First-principles data

r2SCAN run on La2ScPd4Ga3 (space group P-4m2) finished: elastic constant (C11) = 116 GPa, elastic constant (C12) = 81.2 GPa, elastic constant (C13) = 92.2 GPa, elastic constant (C33) = 126 GPa, elastic constant (C44) = 26.3 GPa, elastic constant (C66) = 20.0 GPa
r2SCAN run on Ba5InSi2 (space group I4/mcm) finished: elastic constant (C11) = 41.0 GPa, elastic constant (C12) = 15.4 GPa, elastic constant (C13) = 14.7 GPa, elastic constant (C33) = 37.9 GPa, elastic constant (C44) = 12.9 GPa, elastic constant (C66) = 18.5 GPa
r2SCAN run on BeSiAsP (space group I212121) finished: elastic constant (C11) = 162 GPa, elastic constant (C12) = 55.7 GPa, elastic constant (C13) = 57.5 GPa, elastic constant (C22) = 159 GPa, elastic constant (C23) = 56.7 GPa, elastic constant (C33) = 163 GPa
r2SCAN run on Ga3PtScY2Ge2 (space group #38) finished: elastic constant (C44) = 15.2 GPa, elastic constant (C55) = 57.2 GPa, elastic constant (C66) = 82.7 GPa
r2SCAN run on YFeNi4 intermetallic (space group #65) finished: elastic constant (C11) = 244 GPa, elastic constant (C12) = 101 GPa, elastic constant (C13) = 97.3 GPa, elastic constant (C22) = 259 GPa, elastic constant (C23) = 103 GPa, elastic constant (C33) = 297 GPa
r2SCAN run on Sc2Hf2Ir3 intermetallic (space group #166) finished: elastic constant (C11) = 273 GPa, elastic constant (C12) = 118 GPa, elastic constant (C13) = 115 GPa, elastic constant (C33) = 212 GPa, elastic constant (C44) = 83.2 GPa, elastic constant (C14) = 23.3 GPa
r2SCAN run on SmPtF7 (space group P21/c) finished: elastic constant (C46) = -21.5 GPa
r2SCAN run on Cs3IO5 (space group #63) finished: elastic constant (C11) = 54.8 GPa, elastic constant (C12) = 16.5 GPa, elastic constant (C13) = 26.9 GPa, elastic constant (C22) = 32.9 GPa, elastic constant (C23) = 23.7 GPa, elastic constant (C33) = 55.8 GPa
r²SCAN+rVV10 run on Sr2ZnSbAs (space group P21/m) finished: elastic constant (C11) = 53.2 GPa, elastic constant (C12) = 21.1 GPa, elastic constant (C13) = 22.7 GPa, elastic constant (C22) = 97.1 GPa, elastic constant (C23) = 22.6 GPa, elastic constant (C33) = 55.2 GPa
r²SCAN+rVV10 run on C10H14MnO9 (space group #2) finished: elastic constant (C45) = 2.5 GPa, elastic constant (C46) = -1.9 GPa, elastic constant (C56) = -2.6 GPa
r2SCAN run on Ca2Ag3Ga2 (space group C2/m) finished: elastic constant (C46) = 0.0 GPa
r2SCAN run on nickel germanide (Ni5Ge) (space group #65) finished: elastic constant (C44) = 124 GPa, elastic constant (C55) = 117 GPa, elastic constant (C66) = 120 GPa
r2SCAN run on ordered BiIn0.5Ga0.5O3 (space group #14) finished: elastic constant (C46) = -2.1 GPa
r²SCAN+U run on V2OF5 (space group #1) finished: elastic constant (C44) = 62.0 GPa, elastic constant (C55) = 59.6 GPa, elastic constant (C66) = 55.0 GPa, elastic constant (C14) = 29.2 GPa, elastic constant (C15) = -0.6 GPa, elastic constant (C16) = 0.5 GPa
r²SCAN+rVV10 run on vanadium telluride (V2Te3) (space group #12) finished: elastic constant (C44) = 36.3 GPa, elastic constant (C55) = 4.7 GPa, elastic constant (C66) = 12.0 GPa, elastic constant (C15) = 1.4 GPa, elastic constant (C25) = 2.6 GPa, elastic constant (C35) = 0.4 GPa
r2SCAN run on MgCu2SiSe3S (space group #8) finished: elastic constant (C11) = 116 GPa, elastic constant (C12) = 41.2 GPa, elastic constant (C13) = 58.2 GPa, elastic constant (C22) = 116 GPa, elastic constant (C23) = 55.7 GPa, elastic constant (C33) = 87.2 GPa
r²SCAN+rVV10 run on manganese titanium sulfide (MnTiS4) (space group #10) finished: elastic constant (C44) = 12.5 GPa, elastic constant (C55) = 11.6 GPa, elastic constant (C66) = 56.2 GPa, elastic constant (C15) = -4.5 GPa, elastic constant (C25) = 4.1 GPa, elastic constant (C35) = -0.3 GPa
r2SCAN run on Cs2ZrP2O8 (space group #164) finished: elastic constant (C11) = 126 GPa, elastic constant (C12) = 50.7 GPa, elastic constant (C13) = 31.6 GPa, elastic constant (C33) = 60.1 GPa, elastic constant (C44) = 10.1 GPa, elastic constant (C14) = 2.7 GPa
r²SCAN+rVV10 run on NbCrSe4S (space group #11) finished: elastic constant (C44) = 22.9 GPa, elastic constant (C55) = 17.2 GPa, elastic constant (C66) = 25.2 GPa, elastic constant (C15) = -11.5 GPa, elastic constant (C25) = -2.1 GPa, elastic constant (C35) = -10.8 GPa
r²SCAN+rVV10 run on zinc beryllium telluride (ZnBeTe2) (space group #122) finished: elastic constant (C11) = 87.5 GPa, elastic constant (C12) = 41.8 GPa, elastic constant (C13) = 41.4 GPa, elastic constant (C33) = 84.7 GPa, elastic constant (C44) = 42.3 GPa, elastic constant (C66) = 42.8 GPa
r²SCAN+rVV10 run on strontium calcium phosphide (SrCa2P2) (space group #164) finished: elastic constant (C11) = 83.1 GPa, elastic constant (C12) = 36.5 GPa, elastic constant (C13) = 31.2 GPa, elastic constant (C33) = 53.2 GPa, elastic constant (C44) = 37.0 GPa, elastic constant (C14) = -6.7 GPa
r2SCAN run on La5LiSi4ON10 (space group #1) finished: elastic constant (C11) = 279 GPa, elastic constant (C12) = 106 GPa, elastic constant (C13) = 102 GPa, elastic constant (C22) = 229 GPa, elastic constant (C23) = 80.4 GPa, elastic constant (C33) = 231 GPa
r2SCAN run on strontium iron nitride (Sr6FeN5) (space group #193) finished: elastic constant (C11) = 116 GPa, elastic constant (C12) = 53.9 GPa, elastic constant (C13) = 34.3 GPa, elastic constant (C33) = 133 GPa, elastic constant (C44) = 24.6 GPa
r2SCAN run on La2Zn5Pb intermetallic (space group #63) finished: elastic constant (C11) = 129 GPa, elastic constant (C12) = 37.3 GPa, elastic constant (C13) = 45.9 GPa, elastic constant (C22) = 127 GPa, elastic constant (C23) = 28.3 GPa, elastic constant (C33) = 139 GPa